Computed values

revPBE predicts that LiVCl<sub>4</sub> in #109 (remark: another spin order may be lower) has a total magnetic moment of 2.00 μB/formula unit. vdW-DF2 predicts that MnFe<sub>3</sub>PtNi<sub>3</sub> in #44 (remark: another spin order may be lower) has a total magnetic moment of 12.79 μB per formula unit. r2SCAN+D4 gives C2H7As in Cmc21 a total spin moment of 0.00 μB per formula unit. optB86b-vdW predicts that Fe<sub>2</sub>CoGa in #216 has a net moment per formula unit of 5.11 μB. r2SCAN+rVV10 gives V<sub>4</sub>SiAs<sub>4</sub> in #59 a total spin moment of 0.00 μB/formula unit. PBE+U predicts that Na<sub>4</sub>MnF<sub>7</sub> in #119 has a total spin moment of 0.00 μB per formula unit. optB88-vdW gives Cr5Ir in P4/mmm a magnetic moment of 1.00 μB/formula unit. r2SCAN meta-GGA gives Li<sub>23</sub>PdTe<sub>12</sub> in #25 (remark: the magnetic order is undecided) a total spin moment per formula unit of 0.51 μB.